C on P's site in CuAu-ordered InGaP2 [P-4m2] was studied in hybrid DFT (HSE06), where its (0/1-) defect level above the top of the valence band equals 0.04 eV and its (0/1-) defect level below the bottom of the conduction band equals 1.72 eV.
tetragonal Sc2NiSi2 [P4/mbm] was studied in DFT (r2SCAN), where its Drude plasma energy ħΩ_p equals 2.22 eV, its root-mean-square Fermi velocity equals 2.70 ×10⁵ m/s, its λ × ρ0 equals 28.2 ×10⁻¹⁶ Ω m², its minimum plasma energy ħω_p equals 2.00 eV, its maximum Drude plasma frequency equals 2.61 eV and its resistivity × MFP along the best axis equals 20.7 ×10⁻¹⁶ Ω m².